Simulation summary

formula  system  method  superconducting temperature with 0.1 holes per atom in r2SCAN [K]  superconducting temperature by anisotropic theory with 0.1 holes per atom in r2SCAN [K]  electron-phonon coupling λ with 0.1 holes per atom in r2SCAN  logarithmic mean energy of the phonons that couple with 0.1 holes per atom in r2SCAN [meV]
cubic gallium(III) phosphide  carriers: holes, per-atom: 0.1  r2SCAN meta-GGA  0.0  0.0  0.30  22.4